HSE06 predicts that Na2TlCrF8 (Cmmm) has a max. abs. magnetic moment per Cr atom (within atomic spheres) of 2.40 μB.
HSE06 predicts that FeNiO5P (#62) has a max. abs. magnetic moment per Fe atom (within atomic spheres) of 3.94 μB and a max. abs. magnetic moment per Ni atom (within atomic spheres) of 1.72 μB.
HSE06 predicts that AgIO6Sr (#149) has a max. abs. magnetic moment per Ag atom (within atomic spheres) of 0.79 μB and a max. abs. magnetic moment per O atom (within atomic spheres) of 0.20 μB.
HSE06 predicts that AcMnO6Te (#9) has a max. abs. magnetic moment per Mn atom (within atomic spheres) of 3.35 μB.
HSE06 predicts that Ca8Mn5Ti3O23 (Pmm2) has a max. abs. magnetic moment per Mn atom (within atomic spheres) of 3.29 μB.
HSE06 predicts that BaCu2RhF8 (barium copper rhodium fluoride) (#12) has a max. abs. magnetic moment per Cu atom (within atomic spheres) of 0.45 μB.
HSE06 gives Cs2NbF6 (cesium niobium fluoride) (#12) a max. abs. magnetic moment per Nb atom (within atomic spheres) of 0.48 μB.
HSE06 predicts that FeAuF6 (iron gold fluoride) (#148) has a max. abs. magnetic moment per Fe atom (within atomic spheres) of 4.07 μB and a max. abs. magnetic moment per Au atom (within atomic spheres) of 1.06 μB.
HSE06 gives MgV4O4(PO4)4 (P-1) a max. abs. magnetic moment per V atom (within atomic spheres) of 0.78 μB.
HSE06 gives B2NiO6Tl (#148) a max. abs. magnetic moment per Ni atom (within atomic spheres) of 0.96 μB.
HSE06 predicts that CoCl2·H2O (#33) has a max. abs. magnetic moment per Co atom (within atomic spheres) of 2.57 μB.
HSE06 gives PbU4O12 (C2/m) a max. abs. magnetic moment per U atom (within atomic spheres) of 0.88 μB.
HSE06 gives Cu2TaS4 (copper tantalum sulfide) (#111) a max. abs. magnetic moment per Cu atom (within atomic spheres) of 0.17 μB and a max. abs. magnetic moment per S atom (within atomic spheres) of 0.13 μB.
HSE06 gives AuIr5S8 (gold iridium sulfide) (#216) a max. abs. magnetic moment per Ir atom (within atomic spheres) of 0.94 μB.
HSE06 gives HgNiCl5 (C2/c) a max. abs. magnetic moment per Ni atom (within atomic spheres) of 1.07 μB.
HSE06 gives GeNi6Te2 (#107) a max. abs. magnetic moment per Ni atom (within atomic spheres) of 0.88 μB.
HSE06 predicts that Na3MoH8 (sodium molybdenum hydride) (#121) has a max. abs. magnetic moment per Mo atom (within atomic spheres) of 0.38 μB.
HSE06 predicts that K3MgV2F9 (potassium magnesium vanadium fluoride) (#164) has a max. abs. magnetic moment per V atom (within atomic spheres) of 2.27 μB.
HSE06 gives Cs3CaCu2F9 (cesium calcium copper fluoride) (#164) a max. abs. magnetic moment per Cu atom (within atomic spheres) of 0.86 μB.
HSE06 predicts that Mn5O24P6W (#1) has a max. abs. magnetic moment per Mn atom (within atomic spheres) of 4.30 μB.
HSE06 gives (NH4)2MnCl4·2H2O (#121) a max. abs. magnetic moment per Mn atom (within atomic spheres) of 4.25 μB.
HSE06 predicts that ZrTaO4 (I41md) has a max. abs. magnetic moment per Ta atom (within atomic spheres) of 0.28 μB.
HSE06 predicts that 6H-CsF3Ni has a max. abs. magnetic moment per Ni atom (within atomic spheres) of 1.77 μB. In the lab, CsF3Ni (2H, P63/mmc) shows an ordered moment of 2.25 μB (for Ni, in the basal plane, 0 K, neutron diffraction).
HSE06 gives CaInIrO6 (calcium indium iridium oxide) (#163) a max. abs. magnetic moment per Ir atom (within atomic spheres) of 0.78 μB and a max. abs. magnetic moment per O atom (within atomic spheres) of 0.12 μB.
HSE06 gives CrTaO5 (Pnma) a max. abs. magnetic moment per Cr atom (within atomic spheres) of 0.76 μB.
HSE06 predicts that Fe2PtO6 (iron platinum oxide) (#58) has a max. abs. magnetic moment per Fe atom (within atomic spheres) of 3.57 μB.
HSE06 gives Sr2MnTaO6 (strontium manganese tantalum oxide) (#12) a max. abs. magnetic moment per Mn atom (within atomic spheres) of 3.32 μB.
HSE06 gives Li2MoO8P2 (#9) a max. abs. magnetic moment per Mo atom (within atomic spheres) of 1.08 μB.
HSE06 predicts that ordered Ba0.125Sr0.875FeO3 (#221) has a max. abs. magnetic moment per Fe atom (within atomic spheres) of 3.54 μB.
HSE06 gives Na2CrCl6 (P21/c) a max. abs. magnetic moment per Cr atom (within atomic spheres) of 2.07 μB.
HSE06 gives Ba2Cr3La3O15Ti2 (#65) a max. abs. magnetic moment per Cr atom (within atomic spheres) of 2.37 μB.
HSE06 gives Ce5N4O (#71) a max. abs. magnetic moment per Ce atom (within atomic spheres) of 0.91 μB.